Bi<sub>2</sub>AcRb<sub>3</sub>S<sub>6</sub> [C2/m] was studied in r2SCAN shifted to the HSE06 gap+SOC, where its RI (λ = 589 nm, ⊥ ab plane) equals 2.66, its RI at 589 nm (along b) equals 2.97 and its RI at 589 nm (along a) equals 2.98. ZnAuPdSc [F-43m] was studied in r²SCAN, where its shear modulus of elasticity equals 27.9 GPa, its E-modulus equals 78.0 GPa, its Poisson ratio equals 0.40, its density ρ equals 10.4 g/cc, its bulk modulus equals 129 GPa and its universal elastic anisotropy index equals 2.3. Within HSE06+SOC, conduction electrons in Ba<sub>2</sub>NCl [R-3m] is found to have a maximum power factor divided by relaxation time at 300 K of 11 ×10¹⁰ W/(m K² s), a maximum power factor divided by relaxation time at 600 K of 31 ×10¹⁰ W/(m K² s) and a maximum power factor divided by relaxation time at 900 K of 56 ×10¹⁰ W/(m K² s). Bi<sub>2</sub>Pt<sub>2</sub>Rb<sub>3</sub>CsSb<sub>2</sub> [Cm] (SL with (m, n) = (2, 2)) was studied in HSE, where its atomic volume equals 38.5 Å³/atom. Within r2SCAN+rVV10 with HSE06 band edges, a Ge vacancy in CdCu<sub>2</sub>GeTe<sub>2</sub>Se<sub>2</sub> [Fmm2] is found to have an E(-2/-3) - E<sub>VBM</sub> of 0.53 eV and an E<sub>CBM</sub> - E(-2/-3) of 0.08 eV. Diffusion of interstitial Ru in rhombohedral yttrium oxide fluoride [R-3m] (2+ charge state) was studied in r²SCAN (remark: r2SCAN's barrier changed by +0.42 eV from the smaller supercell to the larger, so it may not be converged in the cell's size; In r2SCAN the search met a form with two or more host atoms on other elements' sites, 3.0 eV under the path's top; If the spin changes on the way, to 2 unpaired electrons, the barrier in r2SCAN could be as low as 4.18 eV; If the spin changes on the way, to 2 unpaired electrons, the barrier in HSE06 could be as low as 4.18 eV), where its migration energy in the (0 0 1) plane equals 4.84 eV and its 3D migration energy E<sub>m</sub> (upper bound) equals 5.55 eV. Tl<sub>2</sub>CsPBr<sub>6</sub> [R3m] was studied in r2SCAN+rVV10 shifted to the HSE06 gap, where its direct absorption onset at α = 1 μm⁻¹ equals 3.15 eV, its calculated offset of the absorption onset above the band gap equals 0.26 eV, its direct absorption onset at α = 10 μm⁻¹ equals 3.18 eV, its 589 nm absorption coefficient due to k-conserving transitions equals 0.00 per μm and its ideal PCE at 0.5 μm absorber thickness (direct transitions only) equals 2.8 %. Within r2SCAN+rVV10, glassy Si<sub>22</sub>Ge<sub>20</sub>Te<sub>58</sub> (remark: a learned potential made the glass; this method failed its lab check; its conductivities tend to be low) is found to have a vibrational thermal conductivity at 600 K in the Allen–Feldman model of 0.131 W/m·K. Within r²SCAN, Ir<sub>3</sub>HfSc<sub>2</sub> [P4/mmm] is found to have a bulk elastic modulus of 181 GPa. Hf<sub>2</sub>NiYN<sub>4</sub> [Cmcm] was studied in HSE, where its calculated E<sub>g</sub>^dir equals 0.68 eV. Within r²SCAN, PdTc<sub>3</sub> [P6<sub>3</sub>/mmc] is found to have a Pd NQCC (absolute value) of 18.6 MHz and a highest nuclear quadrupole resonance frequency of palladium of 5.58 MHz. Eu<sub>2</sub>As<sub>2</sub>O<sub>7</sub> [P1] was studied in r²SCAN, where its shortest As–O distance equals 1.66 Å and its shortest Eu–O distance equals 2.35 Å. GaBa<sub>2</sub>AsO [P2<sub>1</sub>/m] was studied in r2SCAN+rVV10 shifted to the HSE06 gap, where its calculated offset of the absorption onset above the band gap equals 0.17 eV, its direct absorption onset at α = 10 μm⁻¹ equals 1.65 eV, its 589 nm absorption coefficient due to k-conserving transitions equals 25 per μm and its ideal PCE at 0.5 μm absorber thickness (direct transitions only) equals 6.0 %. Within r²SCAN, IrLaPF [P4/nmm] is found to have a Drude plasma energy ħΩ_p of 0.77 eV, a Fermi velocity v<sub>F</sub> (rms) of 2.27 ×10⁵ m/s, a figure of merit ρ<sub>0λ</sub> of 203 ×10⁻¹⁶ Ω m², a minimum plasma energy ħω_p of 0.60 eV, a largest principal value of ω<sub>p</sub> of 0.85 eV and a ρ × λ (best axis) of 169 ×10⁻¹⁶ Ω m². Within r²SCAN, Y2HfPt9 [P4/mmm] is found to have a mean interband ε″ (800–2500 nm) of 15. A H interstitial defect in MgCu<sub>2</sub>SiTe<sub>4</sub> [I-42m] was studied in r2SCAN+rVV10 with HSE06 band edges, where its E(+1/-1) - E<sub>VBM</sub> equals 0.48 eV and its E<sub>CBM</sub> - E(+1/-1) equals 1.08 eV. Within r2SCAN+U shifted to the HSE06 gap, LiCrPO<sub>5</sub>H [P-1] is found to have a static index of refraction (electronic only) of 1.75, an electronic dielectric constant of 3.05, a n at 589 nm of 1.77, a Δn(λ → ∞) of 0.027, a 589 nm birefringence of 0.028 and a ν<sub>d</sub> of 46. Within HSE, LiScRhSb [F-43m] is found to have a calculated E<sub>g</sub>^dir of 1.48 eV. Within r2SCAN+SOC, conduction electrons in BeMgTe<sub>2</sub> [I-42d] is found to have a S at carrier concentration 1e+18 cm⁻³ and T = 900 K of -541 uV/K, a S at carrier concentration 1e+19 cm⁻³ and T = 900 K of -346 uV/K and a S at carrier concentration 1e+20 cm⁻³ and T = 900 K of -182 uV/K. Within r²SCAN, a dilute Os solute in Hf6N [P-31m] is found to have a solution energy of Os of 1.12 eV, an E<sub>sol</sub>(Os) at the solubility limit of 2.66 eV and a volume change per Os solute atom of -10.1 Å^3. Within r2SCAN+rVV10, Bi<sub>4</sub>Au<sub>2</sub>YLa [P4mm] is found to have an ε<sub>2</sub> at 0.5 eV excluding the intraband (Drude) term of 80, an ε<sub>2</sub> at 0.75 eV excluding the intraband (Drude) term of 39, an ε<sub>2</sub> at 1 eV excluding the intraband (Drude) term of 24, an ε<sub>2</sub> at 1.25 eV excluding the intraband (Drude) term of 26, an ε<sub>2</sub> at 1.5 eV excluding the intraband (Drude) term of 32 and an ε<sub>2</sub> at 2 eV excluding the intraband (Drude) term of 25. Within r²SCAN, PtBe5 [F-43m] (at 600 K) is found to have an ω at 50% κ<sub>ph</sub> accumulation (100 nm grains) of 122 cm^-1 and an ω at 90% κ<sub>ph</sub> accumulation (100 nm grains) of 560 cm^-1. Within r²SCAN, TiHfCN [R3m] is found to have a mean interband ε″ (800–2500 nm) of 4.6. Rb<sub>4</sub>GeSiSe<sub>6</sub> [Cm] was studied in r2SCAN+rVV10, where its m<sub>e</sub>* equals 1.10 m_e.